{"formula": "SnCuO₂", "sg": "P4mm", "xc": "PBE+D3(BJ)", "cell volume (4 atoms) [Å³]": 60.61}
{"formula": "HfPd₂Ag", "sg": "P4/mmm", "xc": "r²SCAN", "volume of the conventional unit cell [Å³]": 67.44, "number of atoms in the cell": 4}
{"formula": "Cs₂ReCl₆", "sg": "Fm3̄m", "xc": "r²SCAN+rVV10", "unit cell volume [Å³]": 1051, "number of atoms in the cell": 36}
{"formula": "RaS", "sg": "Fm3̄m", "xc": "PET-MAD-S 1.6+D3(BJ) (machine-learned potential)", "volume of the unit cell (Z = 4) [Å³]": 283.6, "volume per atom [Å³]": 35.45}